First-principles data

Rh3Cu (No. 123), fixed Ag3Cu cell
functional: DFT (LDA)
remark: doubtful
mean Fermi velocity: 3.096 10⁵ m/s

InSn3 (No. 139)
functional: DFT-r2SCAN
mean Fermi velocity: 12.82 10⁵ m/s
Drude plasma energy (mean over directions): 9.881 eV
Drude plasma energy (in the basal plane): 9.549 eV
Drude plasma energy (along c): 10.51 eV
resistivity times mean free path, ρλ (mean over directions): 7.477 10⁻¹⁶ Ω m²
resistivity times mean free path, ρλ (in the basal plane): 8.025 10⁻¹⁶ Ω m²